Simulation summary

* Fe3Ti (Fm-3m, cubic): r2SCAN meta-GGA per-atom electron population of the occupied Ti(3d) states 3.0, occupied Ti 3d band center relative to the Fermi level -2.08 eV, per-atom electron population of the occupied Fe(3d) states 6.8, occupied Fe 3d band center relative to the Fermi level -2.27 eV
* Ga4PdRh3Y2 (P-4m2, tetragonal): r2SCAN meta-GGA per-atom electron population of the occupied Ga(4s) states 1.1, occupied Ga 4s band center relative to the Fermi level -7.07 eV, per-atom electron population of the occupied Ga(4p) states 2.1, occupied Ga 4p band center relative to the Fermi level -3.19 eV
* Cu2Ca5N4 (P4/ncc, tetragonal): r2SCAN meta-GGA per-atom electron population of the occupied Cu(3d) states 9.5, centroid of the occupied Cu 3d PDOS (E_VBM = 0) -2.66 eV, per-atom electron population of the occupied N(2p) states 4.8, centroid of the occupied N 2p PDOS (E_VBM = 0) -1.88 eV
* GaPd6Te (P4/mmm, tetragonal): r2SCAN meta-GGA per-atom electron population of the occupied Pd(4d) states 9.3, occupied Pd 4d band center relative to the Fermi level -2.81 eV, per-atom electron population of the occupied Ga(4s) states 1.2, occupied Ga 4s band center relative to the Fermi level -6.64 eV, per-atom electron population of the occupied Ga(4p) states 1.9, occupied Ga 4p band center relative to the Fermi level -4.03 eV
* Al9Rh2Sc3 (Immm, orthorhombic): r2SCAN meta-GGA per-atom electron population of the occupied Sc(3d) states 1.9, occupied Sc 3d band center relative to the Fermi level -1.90 eV, per-atom electron population of the occupied Rh(4d) states 8.5, occupied Rh 4d band center relative to the Fermi level -3.08 eV, per-atom electron population of the occupied Al(3p) states 2.3, occupied Al 3p band center relative to the Fermi level -3.46 eV
* Rh3B2 (R-3c, rhombohedral): r2SCAN meta-GGA per-atom electron population of the occupied Rh(4d) states 8.2, occupied Rh 4d band center relative to the Fermi level -2.92 eV, per-atom electron population of the occupied B(2p) states 2.3, occupied B 2p band center relative to the Fermi level -4.66 eV
* Ca2MnSi2 (C2/m): r2SCAN meta-GGA per-atom electron population of the occupied Mn(3d) states 5.6, occupied Mn 3d band center relative to the Fermi level -3.46 eV, per-atom electron population of the occupied Si(3p) states 3.8, occupied Si 3p band center relative to the Fermi level -2.58 eV
* SnGe2Cl6 (C2/c, monoclinic): r²SCAN+rVV10 per-atom electron population of the occupied Cl(3p) states 5.4, centroid of the occupied Cl 3p PDOS (E_VBM = 0) -2.53 eV
* Cr2CuAgO4 (P-6m2, hexagonal): r²SCAN+U per-atom electron population of the occupied Ag(4d) states 9.7, centroid of the occupied Ag 4d PDOS (E_VBM = 0) -4.11 eV, per-atom electron population of the occupied Cu(3d) states 9.6, centroid of the occupied Cu 3d PDOS (E_VBM = 0) -1.53 eV, per-atom electron population of the occupied Cr(3d) states 4.1, centroid of the occupied Cr 3d PDOS (E_VBM = 0) -2.94 eV
* AlGaRu2 (Fm-3m, cubic): r2SCAN meta-GGA per-atom electron population of the occupied Al(3p) states 1.9, occupied Al 3p band center relative to the Fermi level -3.83 eV
* Fe2MnV (P4/mmm, tetragonal): r2SCAN meta-GGA per-atom electron population of the occupied V(3d) states 3.9, occupied V 3d band center relative to the Fermi level -2.43 eV, per-atom electron population of the occupied Mn(3d) states 5.8, occupied Mn 3d band center relative to the Fermi level -1.89 eV, per-atom electron population of the occupied Fe(3d) states 6.8, occupied Fe 3d band center relative to the Fermi level -2.40 eV
* BiSn2Sc5 (I4/mcm, tetragonal): r2SCAN meta-GGA per-atom electron population of the occupied Bi(6s) states 1.7, occupied Bi 6s band center relative to the Fermi level -11.60 eV, per-atom electron population of the occupied Bi(6p) states 4.0, occupied Bi 6p band center relative to the Fermi level -3.22 eV
* K2(H6TeO6)(NO3)2·2H2O (P21/c): r2SCAN meta-GGA per-atom electron population of the occupied K(3p) states 6.0, centroid of the occupied K 3p PDOS (E_VBM = 0) -10.84 eV, per-atom electron population of the occupied N(2p) states 1.8, centroid of the occupied N 2p PDOS (E_VBM = 0) -7.53 eV, per-atom electron population of the occupied H(1s) states 0.3, centroid of the occupied H 1s PDOS (E_VBM = 0) -6.66 eV
* Cr2MoB4 (Immm, orthorhombic): r2SCAN meta-GGA per-atom electron population of the occupied Mo(4d) states 5.1, occupied Mo 4d band center relative to the Fermi level -4.44 eV, per-atom electron population of the occupied Cr(3d) states 5.1, occupied Cr 3d band center relative to the Fermi level -2.59 eV, per-atom electron population of the occupied B(2p) states 2.5, occupied B 2p band center relative to the Fermi level -5.67 eV
* Zn4LiAs3 (R-3m, rhombohedral): r2SCAN meta-GGA per-atom electron population of the occupied Zn(3d) states 10, centroid of the occupied Zn 3d PDOS (E_VBM = 0) -7.61 eV, per-atom electron population of the occupied As(4s) states 1.8, centroid of the occupied As 4s PDOS (E_VBM = 0) -11.22 eV, per-atom electron population of the occupied As(4p) states 4.7, centroid of the occupied As 4p PDOS (E_VBM = 0) -3.08 eV
* Ag2Zn2Mo3O12 (P1): r2SCAN meta-GGA per-atom electron population of the occupied O(2p) states 4.9, centroid of the occupied O 2p PDOS (E_VBM = 0) -3.55 eV
* CrY2O6 (C2/c, monoclinic): r2SCAN meta-GGA per-atom electron population of the occupied Y(4d) states 1.1, centroid of the occupied Y 4d PDOS (E_VBM = 0) -2.16 eV, per-atom electron population of the occupied Cr(3d) states 3.9, centroid of the occupied Cr 3d PDOS (E_VBM = 0) -4.61 eV, per-atom electron population of the occupied O(2p) states 4.8, centroid of the occupied O 2p PDOS (E_VBM = 0) -2.35 eV
* PuSc2K3S6 (C2/m, monoclinic): r2SCAN meta-GGA per-atom electron population of the occupied K(3p) states 6.0, centroid of the occupied K 3p PDOS (E_VBM = 0) -14.28 eV, per-atom electron population of the occupied Sc(3d) states 1.5, per-atom electron population of the occupied Pu(6d) states 2.1, per-atom electron population of the occupied Pu(5f) states 5.3, centroid of the occupied Pu 5f PDOS (E_VBM = 0) -0.54 eV
* zirconium(III) chloride (C2/m, monoclinic): r²SCAN+rVV10 per-atom electron population of the occupied Zr(4d) states 2.5, centroid of the occupied Zr 4d PDOS (E_VBM = 0) -3.81 eV, per-atom electron population of the occupied Cl(3p) states 5.3, centroid of the occupied Cl 3p PDOS (E_VBM = 0) -4.88 eV
* Sn2La4P (C2/m, monoclinic): r2SCAN meta-GGA per-atom electron population of the occupied Sn(5p) states 2.9, occupied Sn 5p band center relative to the Fermi level -1.75 eV, per-atom electron population of the occupied P(3p) states 3.7, occupied P 3p band center relative to the Fermi level -2.72 eV
* CoPt5As (P4/mmm): r2SCAN meta-GGA per-atom electron population of the occupied Co(3d) states 7.5, occupied Co 3d band center relative to the Fermi level -2.91 eV, per-atom electron population of the occupied Pt(5d) states 9.0, occupied Pt 5d band center relative to the Fermi level -3.39 eV, per-atom electron population of the occupied As(4s) states 1.6, occupied As 4s band center relative to the Fermi level -12.67 eV
* C9H3Cl4NO2 (P2_12_12_1, orthorhombic): r²SCAN+rVV10 per-atom electron population of the occupied C(2p) states 2.4, centroid of the occupied C 2p PDOS (E_VBM = 0) -5.12 eV, per-atom electron population of the occupied H(1s) states 0.7, centroid of the occupied H 1s PDOS (E_VBM = 0) -5.26 eV, per-atom electron population of the occupied O(2p) states 4.5, centroid of the occupied O 2p PDOS (E_VBM = 0) -3.43 eV
* Cu2CeSr2Se5 (C2/m, monoclinic): r2SCAN meta-GGA per-atom electron population of the occupied Ce(5d) states 2.2, per-atom electron population of the occupied Ce(4f) states 1.1, centroid of the occupied Ce 4f PDOS (E_VBM = 0) -1.06 eV, per-atom electron population of the occupied Cu(3d) states 9.7, centroid of the occupied Cu 3d PDOS (E_VBM = 0) -2.02 eV, per-atom electron population of the occupied Se(4p) states 4.9
* CsK2CeBr8 (P2/m): r²SCAN+rVV10 per-atom electron population of the occupied Cs(5p) states 6.0, occupied Cs 5p band center relative to the Fermi level -7.70 eV, per-atom electron population of the occupied K(3p) states 6.0, occupied K 3p band center relative to the Fermi level -13.21 eV, per-atom electron population of the occupied Ce(5d) states 2.1